At the r2SCAN+rVV10 level, orthorhombic Fr2LiAlP2 (#72) shows a shortest Al–P distance of 2.42 angstrom, a shortest Li–P distance of 2.66 angstrom and a shortest Fr–P distance of 3.53 angstrom.

According to r2SCAN+rVV10, orthorhombic CHAgO2 (#56) has a shortest H–C distance of 1.10 angstrom, a shortest C–O distance of 1.25 angstrom and a shortest Ag–O distance of 2.29 angstrom.